DFT results

Task: estimate the r2SCAN+rVV10 result for Cu<sub>2</sub>GeF<sub>8</sub> (C2/m).
Answer: energy separation to the next valence band of the same spin 0.01 eV